RuN2 [Pnnm] / r²SCAN / superconducting pairing gap 0.84 meV / relative spread of the superconducting gap 71 % / superconducting London penetration depth 62 nm / coherence length ξ 64 nm / renormalized Sommerfeld coefficient γ$_{0}$(1 + λ$_{ep}$) 3.8 mJ/(K² mol of formula units) / density of states at the Fermi level for both spins 0.33 per eV per atom
rhombohedral Ca$_{2}$IrSi [R3m] / PBEsol + spin-orbit coupling / superconducting pairing gap 0.25 meV / relative spread of the superconducting gap 110 % / superconducting London penetration depth 64 nm / coherence length ξ 230 nm / renormalized Sommerfeld coefficient γ$_{0}$(1 + λ$_{ep}$) 12 mJ/(K² mol of formula units) / density of states at the Fermi level for both spins 0.82 per eV per atom
orthorhombic HfZr$_{2}$N [Cmc2$_{1}$] / PBEsol + spin-orbit coupling / superconducting pairing gap 0.028 meV / superconducting London penetration depth 87 nm / coherence length ξ 1400 nm / renormalized Sommerfeld coefficient γ$_{0}$(1 + λ$_{ep}$) 9.5 mJ/(K² mol of formula units) / density of states at the Fermi level for both spins 0.74 per eV per atom / plasma energy ħω_p 2.6 eV
hexagonal La$_{3}$Mg$_{3}$Pt$_{2}$Cu [P-62m] / r²SCAN / superconducting pairing gap 0.090 meV / superconducting London penetration depth 69 nm / coherence length ξ 640 nm / renormalized Sommerfeld coefficient γ$_{0}$(1 + λ$_{ep}$) 21 mJ/(K² mol of formula units) / density of states at the Fermi level for both spins 0.67 per eV per atom / plasma energy ħω_p 3.5 eV
tetragonal Ba$_{2}$Bi [I4/mmm] / PBEsol + spin-orbit coupling / superconducting pairing gap 0.081 meV / superconducting London penetration depth 130 nm / coherence length ξ 480 nm / renormalized Sommerfeld coefficient γ$_{0}$(1 + λ$_{ep}$) 7.2 mJ/(K² mol of formula units) / density of states at the Fermi level for both spins 0.67 per eV per atom / plasma energy ħω_p 1.8 eV
rhombohedral ZnAl$_{3}$ [R-3m] / r²SCAN / superconducting pairing gap 0.11 meV / superconducting London penetration depth 22 nm / coherence length ξ 1900 nm / renormalized Sommerfeld coefficient γ$_{0}$(1 + λ$_{ep}$) 4.6 mJ/(K² mol of formula units) / density of states at the Fermi level for both spins 0.34 per eV per atom / plasma energy ħω_p 10.7 eV
trigonal Rb$_{2}$Hg$_{7}$ [P-3m1] / r²SCAN / superconducting pairing gap 0.27 meV / relative spread of the superconducting gap 91 % / superconducting London penetration depth 78 nm / coherence length ξ 280 nm / renormalized Sommerfeld coefficient γ$_{0}$(1 + λ$_{ep}$) 12 mJ/(K² mol of formula units) / density of states at the Fermi level for both spins 0.30 per eV per atom
orthorhombic Ta$_{3}$B$_{4}$ [Immm] / r²SCAN / superconducting pairing gap 0.046 meV / superconducting London penetration depth 38 nm / coherence length ξ 2600 nm / renormalized Sommerfeld coefficient γ$_{0}$(1 + λ$_{ep}$) 5.4 mJ/(K² mol of formula units) / density of states at the Fermi level for both spins 0.24 per eV per atom / plasma energy ħω_p 6.1 eV